{"formula": "Ba₂ZnSi₂", "sg": "C2/m", "xc": "r2SCAN", "volume of the unit cell [Å³]": 569.2, "number of formula units Z": 4}
{"formula": "ordered Cs₀.₅Na₀.₅AsO₃", "sg": "C2", "xc": "r2SCAN", "volume of the unit cell [Å³]": 374.8, "number of atoms in the cell": 20}
{"formula": "PtAu2Cu4", "sg": "I4/mmm", "xc": "r2SCAN", "volume of the unit cell (Z = 2) [Å³]": 212.6}
{"formula": "HfZrSSe₃", "sg": "P1", "xc": "PET-OMat-S+D3(BJ) (machine-learned potential)", "volume of the unit cell [Å³]": 142.4, "number of formula units Z": 1}